Simulation summary

When TaTiGe₂ (space group R3̄m) is calculated with DFT-PBEsol, the orientation-averaged ρλ product is 13.37 10⁻¹⁶ Ω m², the ρλ perpendicular to the c-axis is 12.73 10⁻¹⁶ Ω m², the out-of-plane (c-axis) ρλ product is 14.87 10⁻¹⁶ Ω m², the Poisson's ratio (Voigt–Reuss–Hill average) is 0.333, the polycrystalline longitudinal sound velocity is 4.820 km s⁻¹ and the vt (polycrystal) is 2.411 km s⁻¹.
We ran DFT-r2SCAN on VWC₂ (space group P6̄m2) and found that its orientation-averaged ρλ product is 10.84 10⁻¹⁶ Ω m², its ρλ perpendicular to the c-axis is 8.845 10⁻¹⁶ Ω m², its out-of-plane (c-axis) ρλ product is 19.75 10⁻¹⁶ Ω m², its Poisson's ratio (Voigt–Reuss–Hill average) is 0.256, its polycrystalline longitudinal sound velocity is 7.477 km s⁻¹ and its vt (polycrystal) is 4.284 km s⁻¹.
When W₂BSi (space group P6̄m2) is calculated with DFT-PBEsol, the orientation-averaged ρλ product is 10.09 10⁻¹⁶ Ω m², the ρλ perpendicular to the c-axis is 11.30 10⁻¹⁶ Ω m², the out-of-plane (c-axis) ρλ product is 8.306 10⁻¹⁶ Ω m² and the Poisson's ratio (Voigt–Reuss–Hill average) is 0.352.
When NbTaC₂ (space group P4/mmm) (1 + 1 superlattice) is calculated with DFT-PBEsol, the orientation-averaged ρλ product is 7.158 10⁻¹⁶ Ω m², the ρλ perpendicular to the c-axis is 7.190 10⁻¹⁶ Ω m², the out-of-plane (c-axis) ρλ product is 7.095 10⁻¹⁶ Ω m², the Poisson's ratio (Voigt–Reuss–Hill average) is 0.240, the polycrystalline longitudinal sound velocity is 7.371 km s⁻¹ and the vt (polycrystal) is 4.309 km s⁻¹.
We ran DFT-PBEsol on AlCo₂Ta (space group P4/mmm) and found that its orientation-averaged ρλ product is 8.519 10⁻¹⁶ Ω m², its ρλ perpendicular to the c-axis is 8.577 10⁻¹⁶ Ω m², its out-of-plane (c-axis) ρλ product is 8.406 10⁻¹⁶ Ω m², its Poisson's ratio (Voigt–Reuss–Hill average) is 0.299, its polycrystalline longitudinal sound velocity is 5.695 km s⁻¹ and its vt (polycrystal) is 3.048 km s⁻¹.
We ran DFT-PBE on IrCu (space group P-6m2) and found that its orientation-averaged ρλ product is 6.670 10⁻¹⁶ Ω m², its ρλ perpendicular to the c-axis is 5.965 10⁻¹⁶ Ω m², its out-of-plane (c-axis) ρλ product is 8.731 10⁻¹⁶ Ω m², its Poisson's ratio (Voigt–Reuss–Hill average) is 0.339, its polycrystalline longitudinal sound velocity is 4.706 km s⁻¹ and its vt (polycrystal) is 2.325 km s⁻¹.
We ran DFT-r2SCAN on PtRhRu₂ (space group I4/mmm) and found that its orientation-averaged ρλ product is 3.892 10⁻¹⁶ Ω m², its ρλ perpendicular to the c-axis is 3.973 10⁻¹⁶ Ω m², its out-of-plane (c-axis) ρλ product is 3.740 10⁻¹⁶ Ω m², its Poisson's ratio (Voigt–Reuss–Hill average) is 0.252, its polycrystalline longitudinal sound velocity is 6.099 km s⁻¹ and its vt (polycrystal) is 3.510 km s⁻¹.
When RuNi (space group R3̄m) (on the lattice of NiCu) is calculated with DFT-r2SCAN, the orientation-averaged ρλ product is 4.407 10⁻¹⁶ Ω m², the ρλ perpendicular to the c-axis is 4.256 10⁻¹⁶ Ω m² and the out-of-plane (c-axis) ρλ product is 4.745 10⁻¹⁶ Ω m².
When WVCP (space group R3m) is calculated with DFT-PBEsol, the orientation-averaged ρλ product is 12.33 10⁻¹⁶ Ω m², the ρλ perpendicular to the c-axis is 10.86 10⁻¹⁶ Ω m², the out-of-plane (c-axis) ρλ product is 16.89 10⁻¹⁶ Ω m², the Poisson's ratio (Voigt–Reuss–Hill average) is 0.300, the polycrystalline longitudinal sound velocity is 6.338 km s⁻¹ and the vt (polycrystal) is 3.387 km s⁻¹.
We ran DFT-PBEsol on WNb3 (space group P4/mmm) and found that its orientation-averaged ρλ product is 5.080 10⁻¹⁶ Ω m², its ρλ perpendicular to the c-axis is 5.032 10⁻¹⁶ Ω m², its out-of-plane (c-axis) ρλ product is 5.178 10⁻¹⁶ Ω m², its Poisson's ratio (Voigt–Reuss–Hill average) is 0.401, its polycrystalline longitudinal sound velocity is 4.893 km s⁻¹ and its vt (polycrystal) is 1.986 km s⁻¹.
When VMoC₂ (space group R3m) is calculated with DFT-PBEsol, the orientation-averaged ρλ product is 8.922 10⁻¹⁶ Ω m², the ρλ perpendicular to the c-axis is 8.837 10⁻¹⁶ Ω m², the out-of-plane (c-axis) ρλ product is 9.096 10⁻¹⁶ Ω m², the Poisson's ratio (Voigt–Reuss–Hill average) is 0.406, the polycrystalline longitudinal sound velocity is 7.025 km s⁻¹ and the vt (polycrystal) is 2.795 km s⁻¹.
When AlRhRuNb (space group P4mm) is calculated with DFT-PBEsol, the orientation-averaged ρλ product is 10.49 10⁻¹⁶ Ω m², the ρλ perpendicular to the c-axis is 10.03 10⁻¹⁶ Ω m², the out-of-plane (c-axis) ρλ product is 11.56 10⁻¹⁶ Ω m², the Poisson's ratio (Voigt–Reuss–Hill average) is 0.321, the polycrystalline longitudinal sound velocity is 6.127 km s⁻¹ and the vt (polycrystal) is 3.148 km s⁻¹.